Simulation summary

compound & space group & system & expt. & theory & remark & magnetic moment [Bohr magnetons per atom] \\
\hline
Pt2CuIn & P4/mmm & - & - & DFT-HSE06 & - & 0.0 \\
Y2FePuO8 & Cmmm, No. 65 & - & - & r²SCAN+U & - & 0.0 \\
Sc4RuGa & P4/mmm, No. 123 & - & - & DFT-r2SCAN & - & 0.0 \\
NbCo3 & P6_3mc, No. 186 & - & NbCo3 (C15, Fd-3m): saturation moment per atom 0.128 μB & r²SCAN0 & - & 1.5 \\
Cd2Fe3Si & R-3m, No. 166 & - & - & mBEEF & - & 1.2 \\
ScSbSe3 & P2_1/m, No. 11 & - & - & r²SCAN+D4 & - & 0.0 \\
Mn3Ge & Pm-3m & - & Mn3Ge (D0_22, I4/mmm): saturation moment per atom 0.23 μB (298 K, composition Mn3.4Ge) & DFT-PBEsol & - & 1.2 \\
ordered GaTe0.25Se0.75 & Cm, No. 8 & - & - & r²SCAN+rVV10 & - & 0.0 \\
GaMo4S8 & F-43m & - & - & r²SCAN+D3 & - & 0.1 \\
Mn2CrAl & P4/mmm, No. 123 & - & - & DFT-r2SCAN & - & 1.0 \\
V5Pd2Au4 & I4/mmm, No. 139 & - & - & DFT-r2SCAN & - & 0.1 \\
Fe2PtNi3 & P4/mmm, No. 123 & - & - & DFT-r2SCAN & - & 1.3 \\
Ti6TaZn5 & Immm & - & - & DFT-r2SCAN & - & 0.0 \\
UPt4B & P6/mmm & - & - & rMS-RPBEl & doubtful: the cells may be in different spin or electronic states, so their differences needn't come from the stated change & 0.3 \\
Lu3YO6 & Ia-3, No. 206 & - & - & DFT-HSE06 & - & 0.0 \\
Sc7Sb2Te2 & Imm2 & - & - & DFT-r2SCAN & - & 0.0 \\
K2Sc9Te10 & P-3m1, No. 164 & - & - & r²SCAN+rVV10 & the magnetic order is undecided & 0.1 \\
TiPd3 & I4/mmm, No. 139 & - & - & DFT-PBEsol & - & 0.0 \\
K2Ti5Se8 & P2/m & - & - & DFT-r2SCAN & the magnetic order is undecided & 0.3 \\
BaPdGe2 & Cmcm, No. 63 & - & - & r²SCAN+rVV10 & - & 0.0 \\
Au2SbS2 & C2/m & - & - & DFT-r2SCAN & - & 0.0 \\
U2AsN2 & P-3m1, No. 164 & - & - & DFT (LDA) & - & 0.2 \\
SrCuMnGe2 & F222, No. 22 & F222 configuration & - & HSEsol & not the ground state & 0.8 \\
PdAs2O6 & P-31m, No. 162 & - & - & DFT-r2SCAN & - & 0.0 \\
FeCN2 & P6_3/mmc, No. 194 & - & - & mBEEF & not the ground state & 1.0 \\
Na2CaCoF6 & P21/c & - & - & r²SCAN+U & - & 0.3 \\
Fe11Ti5O24 & P1, No. 1 & - & - & r²SCAN+U & - & 0.5 \\
Ca3Mo2Si4O14 & C2/c, No. 15 & - & - & r²SCAN+U & - & 0.0 \\
CaC2-type BaC2 & - & - & - & r²SCAN+rVV10 & - & 0.0 \\
Sc4Os3Ru3Co2 & R-3m, No. 166 & superlattice period 1 + 1 & - & LDA+SOC & - & 0.0 \\
Gd2Cu2Cd & P4/mbm, No. 127 & - & - & DFT-r2SCAN & - & 3.1 \\
AuSbF6 & P-1, No. 2 & - & - & PBE0 & - & 0.0 \\